First-principles data

formula  space group  system  theory  remark  result
LaAg2O4  I41/a  -  HSE06  -  computed Eg (direct) 1.70 eV
LaSnO  P4/nmm  point defect N_O, 1 out of 8  TM  doubtful: it includes the strain energy of another functional's geometry  energy of substitution 4.19 eV
La6Cu5Al  Cmmm  -  r2SCAN  -  aluminum 3p occupation number per atom 2.1; normalized first moment of the occupied Al 3p projected density of states about EF -1.52 eV
BaUP2S8  P42/mbc  calculated at 600 K  r2SCAN+rVV10  -  phonon frequency at 50% of cumulative κ_lat (grain size 100 nm) 30 cm-1; phonon frequency at 90% of cumulative κ_lat (grain size 100 nm) 69 cm-1